DFT results

C10H22Cl4Se2Sn (C2/c); HSE06+D3; smallest first-neighbour distance of chlorine 2.397 Å; longest Cl–neighbour distance in the first coordination sphere 3.169 Å